DFT results

r2SCAN run on SnCdCu2Se3S (Cm) finished: volume = 24 Å³/atom
r2SCAN run on Ga4InPt3La2 (P-4m2) finished: width of hyperbolic range = 0.00 eV, mean interband ε2 from 800 to 2500 nm = 31
HSE06+SOC run on InSc3S6 (R3), holes in the valence band finished: highest power factor over relaxation time (300 K) = 9.8 ×10¹⁰ W/(m K² s), highest power factor over relaxation time (600 K) = 28 ×10¹⁰ W/(m K² s), highest power factor over relaxation time (900 K) = 42 ×10¹⁰ W/(m K² s)
r2SCAN+rVV10 run on Y2CClF (R3m) finished: density = 4.49 g/cm³, cohesive energy = 5.99 eV/atom